We ran GGA-PBEsol on marcasite-type iron diselenide and found that its calculated smallest valence-to-conduction band gap at the same k-point is 0.898 eV.
When orthorhombic Ni$_3$S$_2$ (nickel subsulphide) [Cmcm] is calculated with r²SCAN, the density is 6.57 g/cm³, the formation energy with respect to competing phases is 137 meV atom⁻¹, the cohesion energy is 4.27 eV per atom and the electronic DOS g(E$_F$) is 0.50 per eV per atom. Experiment gives Ni3S2 (R32) a cohesive energy of 4.3 eV per atom. Experiment gives Ni3S2 (heazlewoodite, R32) a density of 5.87 g/cm³ (calculated from X-ray cell).
We ran PET-OMAD-S (machine-learned potential) on tetragonal AgLaPb$_2$ [P4/nmm] and found that its formation enthalpy is -0.4 eV per atom.
When orthorhombic CsF$_5$NiPd [Imma] is calculated with a study of an altermagnet's splitting in HSE06 (with r²SCAN+U's k-mesh correction) (remark: from a coarse k-mesh), the average altermagnetic spin splitting (HSE06) is 0.006 eV.
When rhombohedral Co$_6$Fe$_6$H$_5$Ni$_4$ [R3m] is calculated with r²SCAN, the max. atomic moment is 2.69 μ_B, the μ$_{0M}$ is 1.80 T, the absolute value of the spin polarization at E$_F$ is 59 % and the energetic preference for ferromagnetism over the lowest-lying alternative ordering is 41 meV per magnetic atom.
When hexagonal PPdPr [P6$_3$/mmc] is calculated with r²SCAN, the formation enthalpy is -1.4 eV per atom.
When hexagonal CeRh$_6$Si$_4$ [P$\bar{6}$m2] is calculated with GGA-PBEsol, the net spin moment is 0.0 Bohr magnetons per atom.
When monoclinic CaMnSb$_2$Sr [Cc] is calculated with r²SCAN, the max. atomic moment is 4.12 μ_B, the μ$_{0M}$ is 0.00 T and the energetic preference for ferromagnetism over the lowest-lying alternative ordering is -86 meV per magnetic atom.